Calculated properties

HSE06 predicts that AuRh7 (space group Fm-3m) has a formation energy from the elements of 0.14 eV per atom.